Simulation summary

compound; space group; system; functional; remark; result; experiment
NbHfO4; I-4m2; 8 GPa; PBEsol+DMFT; -; electronic heat capacity coefficient 29.034 mJ/(mol K²); -
LaNiPdAl; R3m; -; DFT (r2SCAN); -; "energy above the ground-state hull 81 meV/atom; cohesive energy 4.75 eV atom⁻¹; DOS at E_F 0.58 per eV per atom; γ_band 5.48 mJ/(mol K²); crystallographic density D_x 6.96 g/cm³"; -
Cu5Rh5Sr2; Pmmm; -; DFT (r2SCAN); -; "energy above the ground-state hull 18 meV/atom; cohesive energy 4.32 eV atom⁻¹; DOS at E_F 0.59 per eV per atom; γ_band 16.8 mJ/(mol K²); crystallographic density D_x 8.49 g/cm³"; -
TiInS2; C2/m; -; DFT (r2SCAN); -; "energy above the ground-state hull 43 meV/atom; cohesive energy 4.41 eV atom⁻¹; DOS at E_F 0.51 per eV per atom; γ_band 4.84 mJ/(mol K²); crystallographic density D_x 4.54 g/cm³"; -
amorphous SbTeSe (atomic ratio Sb:Te:Se = 16:76:8); -; -; r2SCAN+rVV10; a learned potential made the glass; "vibrational entropy S_vib at 300 K 6.13 k_B per atom; zero-point energy 16.5 meV/atom"; -
In4Sr3Ge2; C2/m; -; DFT (r2SCAN); -; "energy above the ground-state hull 37 meV/atom; cohesive energy 3.09 eV atom⁻¹; DOS at E_F 0.19 per eV per atom; γ_band 4.14 mJ/(mol K²); crystallographic density D_x 5.61 g/cm³"; -
Ga6Cu4Ca; P-6m2; -; DFT (r2SCAN); -; "energy above the ground-state hull 48 meV/atom; cohesive energy 3.37 eV atom⁻¹; DOS at E_F 0.30 per eV per atom; γ_band 7.7 mJ/(mol K²); crystallographic density D_x 6.83 g/cm³"; -
antifluorite Na2S; -; -; DFT (r2SCAN); -; "molar heat capacity at constant volume at 50 K 16.5 J/(mol K); molar heat capacity at constant volume at 100 K 45.3 J/(mol K); molar heat capacity at constant volume at 200 K 65.1 J/(mol K); molar heat capacity at constant volume at 298 K 70.2 J/(mol K); molar heat capacity at constant volume at 600 K 73.5 J/(mol K); molar heat capacity at constant volume at 1000 K 74.4 J/(mol K)"; heat capacity 79.45 J/(mol K) (298 K)
RhFeCaP2; I-4m2; -; PBEsol+DMFT; -; electronic heat capacity coefficient 10.555 mJ/(mol K²); -
In4As3Te; I-42m; -; r2SCAN+rVV10; -; "energy above the ground-state hull 109 meV/atom; cohesive energy 3.06 eV atom⁻¹; DOS at E_F 0.30 per eV per atom; γ_band 5.68 mJ/(mol K²); crystallographic density D_x 5.43 g/cm³; formation energy per atom including spin-orbit coupling -0.270 eV atom⁻¹"; -
Mo2TaTi; Fm-3m; -; PET-OMAD-S (machine-learned potential); -; "lowest optical phonon frequency at Γ (imaginary shown as negative) 156.0 cm⁻¹; average linear CTE at 300 K 7.530 ×10⁻⁶ K⁻¹; Grüneisen coefficient at a temperature of 300 K 1.706; C_p at 300 K 95.20 J/(mol K); entropy at 298.15 K 130.76 J/(mol K)"; -
Ir3TbB2; P6/mmm; -; r2SCAN, harmonic, at constant volume; -; r2SCAN harmonic phonon heat capacity at 298 K 129.6 J/(mol K); -